Simulation summary

At the r2SCAN+rVV10 level, amorphous B0.51N0.41H0.08 (2.849 g/cc) (remark: a learned potential made the glass) shows an average Z*(B) of 1.73 e, an average Z*(H) of -0.02 e and an average Z*(N) of -2.13 e. At the r2SCAN+rVV10 level, amorphous Zr0.94Sc0.06O1.97 (remark: a learned potential made the glass) shows an average Z*(O) of -2.59 e, an average Z*(Sc) of 3.82 e and an average Z*(Zr) of 5.18 e. At the r2SCAN+rVV10 level, amorphous Ge25Ga13Se62 (remark: a learned potential made the glass) shows an average Z*(Ga) of 2.41 e, an average Z*(Ge) of 2.38 e and an average Z*(Se) of -1.45 e. At the r2SCAN+rVV10 level, amorphous Ge10As5Se45Te40 (remark: a learned potential made the glass) shows an average Z*(As) of 1.79 e, an average Z*(Ge) of 2.58 e, an average Z*(Se) of -1.14 e and an average Z*(Te) of 0.44 e. At the r2SCAN+rVV10 level, amorphous Si0.53Al0.47OxNy (N/(N+O) = 0.5) (remark: a learned potential made the glass) shows an average Z*(Al) of 2.78 e, an average Z*(N) of -2.28 e, an average Z*(O) of -1.96 e and an average Z*(Si) of 3.21 e. At the r2SCAN+rVV10 level, amorphous La0.75Hf0.25O1.625 (remark: a learned potential made the glass) shows an average Z*(Hf) of 4.75 e, an average Z*(La) of 4.12 e and an average Z*(O) of -2.63 e. According to r2SCAN+rVV10, amorphous Sn0.65In0.2W0.15O2.05 (remark: a learned potential made the glass) has an average Z*(In) of 3.47 e, an average Z*(O) of -2.08 e, an average Z*(Sn) of 4.19 e and an average Z*(W) of 5.78 e. According to r2SCAN+rVV10, amorphous (Na2O)0.092(K2O)0.109(BaO)0.123(Al2O3)0.081(SiO2)0.024(P2O5)0.572 (remark: a learned potential made the glass) has an average Z*(Al) of 2.95 e, an average Z*(Ba) of 2.69 e, an average Z*(K) of 1.23 e, an average Z*(Na) of 1.12 e, an average Z*(O) of -1.50 e and an average Z*(P) of 3.35 e. According to r2SCAN+rVV10, amorphous Al76B18Si6 oxide (remark: a learned potential made the glass) has an average Z*(Al) of 2.78 e, an average Z*(B) of 2.26 e, an average Z*(O) of -1.77 e and an average Z*(Si) of 3.20 e. According to r2SCAN+rVV10, amorphous Hf0.51La0.37Ti0.12O1.815 (remark: a learned potential made the glass) has an average Z*(Hf) of 4.90 e, an average Z*(La) of 4.26 e, an average Z*(O) of -2.54 e and an average Z*(Ti) of 4.38 e. According to r2SCAN+rVV10, amorphous As20S32Sb22Se26 (remark: a learned potential made the glass) has an average Z*(As) of 1.74 e, an average Z*(S) of -1.89 e, an average Z*(Sb) of 3.11 e and an average Z*(Se) of -1.66 e. According to r2SCAN+rVV10, amorphous Ge20Se6Te74 (remark: a learned potential made the glass) has an average Z*(Ge) of 2.10 e, an average Z*(Se) of -1.79 e and an average Z*(Te) of -0.42 e.